DFT results

Compound & Symmetry & Case & Functional & Result & experiment \\
\hline
CaGa2SnO6 & R3 & - & r2SCAN & distance to the next valence band 0.04 eV & - \\
Ca2MnIrO6 & C2/m & - & r2SCAN+U & magnetisation 0.21 T; spin polarisation at Fermi level 100 % & - \\
MgSn2O5 & Cmcm & point defect Al_Sn, at the allowed chemical potentials that minimize its formation energy & r2SCAN with HSE06 band edges & formation energy with Fermi level at valence band top (charge +1) 1.34 eV; formation energy with Fermi level at valence band top (charge 0) 2.06 eV; formation energy with Fermi level at valence band top (charge -1) 3.48 eV & - \\
manganese(II) selenate (MnSeO4) & Cmcm & manganese 2p core state, reference: ferromagnetic MnP, in space group 62 & r2SCAN & initial state part of the shift -2.20 eV & - \\
hcp Ag & P63/mmc & - & HSE06 & density of states within about 0.2 eV of the Fermi level 0.252 states/eV per atom; mean Fermi velocity 14.53 10⁵ m/s & - \\
magnesium metasilicate post-perovskite & - & - & DD-RSH-CAM & calculated widest gap near the Fermi level 8.989 eV; calculated gap between filled and empty levels 8.989 eV & MgSiO3 (enstatite, Pbca): band gap = 8.8 eV (300 K, normal-incidence specular reflectance) \\
NaZn2GaO4 & I-42m & biaxially strained by +1% in the (110) plane & r2SCAN & lowest optical phonon at the zone centre (negative if imaginary) 143.3 cm⁻¹; mean electronic relative permittivity 3.605; long-wavelength refractive index (mean over directions) 1.899 & - \\
Ca2LaAg3 & Cmmm & - & r2SCAN & plasma frequency 4.34 eV; rms Fermi velocity 5.33 ×10⁵ m/s; resistivity times mean free path 15.0 ×10⁻¹⁶ Ω m²; lowest plasma frequency 3.63 eV; highest plasma frequency 4.80 eV; resistivity times mean free path along best axis 13.4 ×10⁻¹⁶ Ω m² & - \\
Fe3NiN & Pm-3m & point defect Pd_Ni, sublattice concentration 1/8 & PBEsol & lattice constant a 3.700 Å; mean distance from the doped site to its 12 nearest neighbours 2.707 Å; change in volume per atom 0.007 % & - \\
Sr2Ca2AsBiO & I4mm & biaxially strained by -3% in the (110) plane & PET-OMat-S+D3(BJ) (machine-learned potential) & energy relative to the unstrained cell 18.38 meV/atom; mean in-plane stress, positive in tension -3.997 GPa & - \\
purple plague (AuAl2) & Fm-3m & - & r2SCAN & highest phonon energy 40 meV & - \\
C6H8N4O2 & P2_1/c & - & r2SCAN+rVV10 & elastic constant (C11) 30.9 GPa; elastic constant (C12) 16.5 GPa; elastic constant (C13) 21.0 GPa; elastic constant (C22) 66.0 GPa; elastic constant (C23) 23.6 GPa; elastic constant (C33) 83.4 GPa & - \\